orthorhombic ordered Na0.5Li0.5CuS in Imm2, orthorhombic by DFT (LDA) (remark: doubtful: it includes the strain energy of another functional's geometry) => ΔH_mix relative to NaCuS (P63/mmc) and LiCuS (P63/mmc) 17.91 meV/atom